Crystal; Symmetry; Case; Method; Result
In2Ni2O7; Fd-3m; -; r²SCAN+U; "shear modulus 122 GPa; Young's modulus 310 GPa"
Rh6WZr; P4/mmm; -; DFT-r2SCAN; "volume-normalised absorption cross-section of a small spherical particle in water over 400–700 nm 7.4 μm²/μm³; volume-normalised absorption cross-section of a small spherical particle in water over 700–1350 nm 2.7 μm²/μm³"
BaSn2O3; C2/c; electrons; r²SCAN+SOC; "(PF/τ)_max (300 K) 15 ×10¹⁰ W/(m K² s); (PF/τ)_max (600 K) 28 ×10¹⁰ W/(m K² s); (PF/τ)_max (900 K) 39 ×10¹⁰ W/(m K² s)"
Ag3LaSr; Cmcm; -; DFT-r2SCAN; "partial DOS of Sr 4d states at EF per eV and Sr atom 0.43; partial DOS of La 5d states at EF per eV and La atom 1.20; partial DOS of La 4f states at EF per eV and La atom 0.12; partial DOS of Ag 4d states at EF per eV and Ag atom 0.031"
MgPd9Zn2; P4/mmm; -; DFT-r2SCAN; "Bader partial charge averaged over Mg sites 1.62 e; Bader partial charge averaged over Pd sites -0.31 e; Bader partial charge averaged over Zn sites 0.58 e"
(NH4)2Mn(H2P2O7)2·2H2O; P-1; -; r²SCAN+U+rVV10; calculated smallest valence-to-conduction band separation at the same k-point 4.02 eV
wurtzite-stannite copper cadmium germanium selenide; -; Al_Ge defect; r²SCAN with HSE06 band edges; "(-/0) acceptor level above the valence band 0.05 eV; (-/0) acceptor level below the conduction band 0.89 eV"
SmMoO4Cl; C2/m; (001) surface; the study of adsorption in HSE06+D4 (starting from r²SCAN's structures); adsorption energy E_ads of CO calculated using HSE06 with the D4 dispersion correction -0.51 eV
beta-NOTa; -; (110) facet, 10.5 Å film; HLE17; surface ionization potential 6.86 eV
Pt(111)–Hf-terminated orthorhombic perovskite-type SrHfO3(101) interface; -; -; r²SCAN+rVV10; interfacial distance 2.14 Å
XA-type CoFe2Si; -; (110) facet, CoFe2Si-terminated, with CoFe2Si beneath; DFT-r2SCAN; "displacement of surface silicon atoms away from the middle of the slab -0.01 Å; displacement of surface cobalt atoms away from the middle of the slab -0.03 Å"
Zr6CoNi; I4/mmm; -; DFT-r2SCAN; "absorptive part of the interband relative permittivity at 3 eV 15; absorptive part of the interband relative permittivity at 5 eV 9.3"